Computed values

With r2SCAN+rVV10, we obtain for CaIrO3-type aluminium oxide a density of 4.17 g/cm³, an energy above competing phases of 287 meV/atom and a cohesive energy of 6.29 eV/atom. In the lab, Al2O3 (hexagonal, R-3c) shows a cohesive energy of 6.342 eV per atom (0 K). In the lab, Al2O3 (phase not stated) shows a density of 3.99 g/cm³ (theoretical density).
With optB86b-vdW, we obtain for triclinic PtPdI₄ (P-1) a density of 6.94 g/cm³ and an energy above competing phases of 59 meV/atom.
Calculations on tetragonal SrLi₂GeS₄ (I-42m) with r2SCAN yield a density of 2.98 g/cm³, an energy above competing phases of -40 meV/atom and a cohesive energy of 4.02 eV/atom. Experiment gives it a density of 3.027 g/cm³ (tetragonal, calculated from X-ray cell).
Calculations on cubic PdSrSi (P2₁3) with r2SCAN yield a density of 5.31 g/cm³, an energy above competing phases of -59 meV/atom, a cohesive energy of 4.33 eV/atom and a states at Fermi level of 0.20 per eV per atom.
Calculations on monoclinic V₄O₅ (C2/m) with r2SCAN+U yield a density of 5.17 g/cm³ and an energy above competing phases of 5 meV/atom.
With r2SCAN, we obtain for ZnFeO3 (P-1) a density of 5.64 g/cm³, an energy above competing phases of 27 meV/atom and a cohesive energy of 4.41 eV/atom.
With r2SCAN, we obtain for monoclinic manganese disulphide (MnS₂) (P2₁/c) a density of 4.87 g/cm³, an energy above competing phases of 237 meV/atom and a cohesive energy of 3.59 eV/atom. In the lab, MnS2 (hauerite, Pa-3) shows a density of 3.481 g/cm³ (301 K, X-ray cell volume).
With LDA, we obtain for rhombohedral Sn₂CeLi₄ (R-3m) a density of 4.72 g/cm³.
Calculations on trigonal GaScYN₃ (P3m1) with PBEsol yield a density of 5.870 g/cm³, a mean distance to the nearest neighbour of 2.237 Å, a lattice constant a of 3.231 Å, a lattice constant c of 7.685 Å and a mean distance from the Ga site to its 6 nearest neighbours of 2.199 Å.
Calculations on rhombohedral IrNiSr₂O₆ (R-3) with r2SCAN+U yield a density of 7.12 g/cm³.
Calculations on U2VN3 (Immm) with r2SCAN yield a density of 12.12 g/cm³, an energy above competing phases of 19 meV/atom, a cohesive energy of 6.47 eV/atom and a states at Fermi level of 0.61 per eV per atom.
Calculations on orthorhombic Zr₂MgAs₃ (Immm) with r2SCAN yield a density of 5.82 g/cm³, an energy above competing phases of 30 meV/atom, a cohesive energy of 4.71 eV/atom and a states at Fermi level of 0.31 per eV per atom.
Calculations on thortveitite-type cadmium diarsenate with r2SCAN yield a density of 5.33 g/cm³ and an energy above competing phases of 5 meV/atom.
With r2SCAN, we obtain for monoclinic Os₂LiKO₆ (C2/m) a density of 6.21 g/cm³, an energy above competing phases of 41 meV/atom and a cohesive energy of 5.03 eV/atom.
Calculations on orthorhombic GaMg₆Li (Amm2) with r2SCAN yield a density of 2.21 g/cm³, an energy above competing phases of 51 meV/atom, a cohesive energy of 1.89 eV/atom and a states at Fermi level of 0.32 per eV per atom.
With r2SCAN, we obtain for Sr2LaAlO5 (I4/mcm) a density of 5.58 g/cm³, an energy above competing phases of 65 meV/atom and a cohesive energy of 6.09 eV/atom.
Calculations on rhombohedral AlZn₃PS₃ (R3m) with PBE yield a density of 3.57 g/cm³, an energy above competing phases of 14 meV/atom and a cohesive energy of 3.19 eV/atom.
With r2SCAN, we obtain for tetragonal NpScF₈ (P422) a density of 6.15 g/cm³, an energy above competing phases of 92 meV/atom and a cohesive energy of 5.31 eV/atom.
Calculations on hexagonal SrBaH₃ (P-6m2) with r2SCAN yield a density of 4.04 g/cm³, an energy above competing phases of 84 meV/atom, a cohesive energy of 2.67 eV/atom and a states at Fermi level of 0.07 per eV per atom.
With r2SCAN, we obtain for orthorhombic NiBaP₂ (Cmcm) a density of 4.32 g/cm³, an energy above competing phases of 11 meV/atom and a cohesive energy of 4.29 eV/atom.
Calculations on half-Heusler AlLiSi with r2SCAN yield a density of 1.99 g/cm³, an energy above competing phases of -115 meV/atom and a cohesive energy of 3.53 eV/atom.
Calculations on rhombohedral TcNiO₃ (R32) with r2SCAN+U yield a density of 6.49 g/cm³ and an energy above competing phases of 30 meV/atom.
With PBEsol, we obtain for trigonal Pt₃C₂O₂ (P-31m) a density of 9.42 g/cm³ and a states at Fermi level of 0.28 per eV per atom.
With r2SCAN, we obtain for hexagonal NiLaP (P-6m2) a density of 6.60 g/cm³, an energy above competing phases of 19 meV/atom, a cohesive energy of 5.25 eV/atom and a states at Fermi level of 0.44 per eV per atom.